Calculated properties

CrB-type ScSi (Cmcm)
functional: DFT (PBE)
conventional cell volume: 144.7 Å³
number of formula units Z: 4

GeSc2Te4 (I-4m2, no. 119)
functional: vdW-DF3-opt1
conventional cell volume (14 atoms): 396.7 Å³

BAl7N8 (P3m1, no. 156)
functional: PET-OMAD-S (machine-learned potential)
conventional cell volume: 158.9 Å³
number of formula units Z: 1

In2AlSbAs2 (I-4m2, no. 119)
functional: DFT (PBEsol)
conventional cell volume (Z = 2): 338.8 Å³

MnFe2TcO6 (P-1, no. 2)
functional: r2SCAN+U
conventional cell volume (20 atoms): 213.8 Å³
volume per atom: 10.69 Å³

YFeSc2O6 (Pc, no. 7)
functional: r2SCAN+U
conventional cell volume (80 atoms): 924.0 Å³
volume per atom: 11.55 Å³

ordered Mo3Sn0.5Ge0.5 (Pm-3, no. 200)
functional: DFT-LDA
conventional cell volume (8 atoms): 121.4 Å³
volume per atom: 15.17 Å³

HfSnSe4 (P2/m)
functional: r2SCAN+D3(BJ)
conventional cell volume (Z = 1): 155.8 Å³

Pa3Ir3Sb4 (I-43d, no. 220)
functional: r2SCAN meta-GGA
conventional cell volume (40 atoms): 897.6 Å³

Cu2MnSnTe4 (I-42m, no. 121)
functional: MACE-MPA-0 (machine-learned potential)
conventional cell volume (Z = 2): 481.8 Å³

Sr4Au4In3Ag (P1, no. 1)
functional: r2SCAN meta-GGA
conventional cell volume (Z = 1): 316.7 Å³

RuAs3 (Im-3, no. 204)
functional: DFT (PBE)
conventional cell volume (Z = 8): 630.1 Å³